Calculated properties

compound	space group	method	remark	result
CsLi17Nb18O36	P-3	DFT-PBEsol	-	volume of the conventional unit cell (Z = 1) 728.6 Å³
K2Mn2MoN4	P42/nnm	DFT-r2SCAN	-	volume of the conventional unit cell 320.8 Å³; number of formula units Z 2; volume per atom 17.82 Å³
ScVNi2Sn2 intermetallic	P-4m2, #115	DFT-r2SCAN	-	cell volume V (Z = 1) 105.0 Å³; volume per atom 17.50 Å³
C4H7BrAtNS2	Cc, #9	DFT-r2SCAN	-	cell volume V 971.1 Å³; number of formula units Z 4
sodium zinc lead oxide (Na2ZnPbO4)	C2221, #20	MACE-MPA-0+D3(BJ) (machine-learned potential)	-	unit cell volume (Z = 4) 507.0 Å³
TaNbWMo intermetallic	P4mm, #99	r²SCAN+SOC	-	volume of the unit cell (4 atoms) 66.82 Å³
SrMg2 intermetallic	Fd-3m, #227	DFT-r2SCAN	-	volume of the unit cell (Z = 8) 755.0 Å³
PdIn intermetallic	Pm-3m, #221	DFT-PBEsol	-	cell volume V 34.14 Å³; number of atoms in the cell 2; volume per atom 17.07 Å³
Bi2 Sb2 Se1 Te5	P2/m, #10	PET-OMAD-S+D3(BJ) (machine-learned potential)	-	cell volume (10 atoms) 297.0 Å³
Cd4 Mg2 S3 Se3	Cm, #8	MACE-MPA-0 (machine-learned potential)	-	conventional cell volume (24 atoms) 512.5 Å³
CaPt2 intermetallic	P63/mmc, #194	DFT-r2SCAN	-	unit cell volume 224.9 Å³; number of formula units Z 4
Li2SnGeTe4	Cm	DFT-r2SCAN	doubtful: it relaxed to a cell whose proportions differ from the given one's by over 8%	cell volume (16 atoms) 510.3 Å³
Cu1 In1 Se1 Sn1 Te3	P1, #1	WC	-	cell volume 213.6 Å³; number of atoms in the cell 7
MgHfAu4Zn2 intermetallic	P4/mmm, #123	DFT-r2SCAN	-	unit cell volume 136.7 Å³; number of formula units Z 1; volume per atom 17.09 Å³
Al1 B2 N4 Sc1	P-42m, #111	MACE-MPA-0+D3(BJ) (machine-learned potential)	-	volume of the conventional unit cell 70.12 Å³; number of formula units Z 1
titanium vanadium chromium nitride (Ti3VCr2N6)	C2/m, #12	HSE12	-	volume of the conventional unit cell 220.7 Å³; number of atoms in the cell 24; volume per atom 9.196 Å³
CuIn2Sn2 intermetallic	Fmm2, #42	DFT-PBEsol	-	unit cell volume 452.4 Å³; number of atoms in the cell 20
nickel titanium oxide (Ni2TiO4)	Fd-3m, #227	DFT-r2SCAN	-	cell volume V (Z = 8) 575.7 Å³
rhenium iron phosphide (ReFeP)	P-62m, #189	DFT-r2SCAN	-	volume of the unit cell 105.9 Å³; number of formula units Z 3
Al2 As4 Ga1 In3 P2	P1, #1	DFT-r2SCAN	-	unit-cell volume 295.2 Å³; number of atoms in the cell 12
CdI2-type HfSe2	-	DFT (LDA)	-	unit cell volume (3 atoms) 69.92 Å³
β1-V2H	-	PET-OMAD-S (machine-learned potential)	-	unit cell volume 55.76 Å³; number of formula units Z 2
rubidium silver bromide (RbAgBr6)	P-1, #2	r²SCAN+rVV10	-	volume of the conventional unit cell 278.6 Å³; number of formula units Z 1; volume per atom 34.83 Å³
zinc blende CdS	F-43m, #216	DFT-PBEsol	-	unit cell volume (8 atoms) 197.6 Å³; volume per atom 24.70 Å³
Au2CuIn4	R-3m	DFT-HSE06	-	cell volume (hexagonal axes, Z = 3) 466.4 Å³
Bi2 Sb4 Se1 Te8	Cm, #8	PET-OMat-S+D3(BJ) (machine-learned potential)	-	cell volume V (Z = 2) 961.1 Å³
potassium copper sulfide (KCu3S2)	C2/m, #12	DFT-r2SCAN	-	conventional cell volume 433.7 Å³; number of atoms in the cell 24; volume per atom 18.07 Å³
Ge1 Si3 Sn2	I-4m2, #119	DFT-PBE	-	volume of the conventional unit cell 310.6 Å³; number of atoms in the cell 12
BiHf5Si5BO24	Imm2	r²SCAN+rVV10	-	unit-cell volume 762.5 Å³; number of formula units Z 2
sodium silver chloride (NaAg4Cl5)	I4/mmm, #139	r²SCAN+D4	-	unit cell volume 422.3 Å³; number of atoms in the cell 20
Cu5In intermetallic	P-62m, #189	DFT-HSE06	-	unit-cell volume (6 atoms) 81.11 Å³; volume per atom 13.52 Å³
C4 Ge3 Si1	Cm, #8	DFT-PBEsol	-	unit cell volume 551.1 Å³; number of formula units Z 6